DFT results

| crystal | symmetry | functional | formation energy [eV/atom] |
|---|---|---|---|
| GeHfPd5 | P4/mmm | r2SCAN | -0.74 |
| LiMn3I8 | R-3m | r2SCAN+rVV10 | -0.82 |
| HfZr2TiN | P4/mmm | r2SCAN | -0.78 |
| Ag2NiO3 | P-3m1 | r2SCAN+U | -0.46 |